Calculated properties

r2SCAN with HSE06 band edges predicts that v_{O} in TiSn7O16 (Immm) (8l site at (0, 0.19, 0.12)) has a unpaired electrons (charge +2) of 0.00, a unpaired electrons (charge +1) of 1 and a unpaired electrons (charge 0) of 0.00.
PBEsol predicts that Hf2Sn (Cmmm) ((100) biaxial strain, ε_∥ = +2%, ε_⊥ = 0) has a lowest optical phonon at the zone centre (negative if imaginary) of 79.18 cm⁻¹.